We ran HSE06 with independent particles, at long wavelengths on alpha-HgS (P3121) (wavelength: 193) and found that its independent-particle refractive index n(λ → ∞) from the HSE06 band structure is 2.51 and its Δn(ω→0) (IPA on HSE06 bands) is 0.188. In experiments on it, the refractive index is 2.854 (cinnabar, at 589 nm) and the size of the birefringence is 0.351 (cinnabar, single crystal, at 589 nm).